Crystal	Symmetry	Functional	Result
GeBi2Sb2Te7	No. 164	LDA	unit-cell volume (12 atoms) 373.3 Å³
Sn2TiS2Se4	No. 156	r2SCAN+D3(BJ)	unit-cell volume 214.2 Å³; number of atoms in the cell 9
PtIn2Te4	No. 87	r²SCAN	unit-cell volume 468.9 Å³; number of atoms in the cell 14
SrGaSnH	No. 156	MACE-MPA-0 (machine-learned potential)	unit-cell volume 87.69 Å³; number of atoms in the cell 4
SrLa2In9	No. 123	r²SCAN	unit-cell volume (12 atoms) 328.1 Å³
In6N3PAs2	No. 157	PET-MAD-S 1.6 (machine-learned potential)	unit-cell volume (Z = 1) 252.6 Å³
Na2Pd3Sn5	Pnma	r²SCAN	unit-cell volume 870.4 Å³; number of atoms in the cell 40
RbNaMgO2	No. 15	B3LYP	unit-cell volume (Z = 4) 325.6 Å³
Sr2Pd4CuSb3	No. 115	r²SCAN	unit-cell volume (10 atoms) 221.2 Å³; volume per atom 22.12 Å³
CuSbN2	I-42d	GAM	unit-cell volume (Z = 4) 225.7 Å³
La3Ta2N6	I4/mmm	r²SCAN	unit-cell volume 334.2 Å³; number of atoms in the cell 22
CsI2Br	No. 62	SevenNet-l3i5 (machine-learned potential)	unit-cell volume (16 atoms) 781.7 Å³; volume per atom 48.85 Å³
IrRhCuSi	No. 216	HSE06	unit-cell volume (Z = 4) 200.0 Å³; volume per atom 12.50 Å³
MoRu8	I4/mmm	PET-MAD-S 1.6 (machine-learned potential)	unit-cell volume 248.6 Å³; number of formula units Z 2
Zr3P4	No. 220	PET-OMat-S (machine-learned potential)	unit-cell volume (28 atoms) 490.9 Å³; volume per atom 17.53 Å³
BN	P-6m2	rev-vdW-DF2	unit-cell volume 35.36 Å³; number of formula units Z 2